DFT results

According to HSE06, SnICl (Pnma) (carriers: electrons) has a me* (HSE06, lightest direction) of 0.37 m₀, a me* (HSE06, heaviest direction) of 2.62 m₀, an assured HSE06 electron DOS effective mass of 2.46 m₀, a HSE06 Fermi surface complexity factor for electrons of 4.9, an assured electron Fermi-surface complexity factor Nv*K* at the HSE06 level of 4.9 and a smallest HSE06-calculated vertical energy difference between the electron band and the next band near the CB edge of 0.00 eV.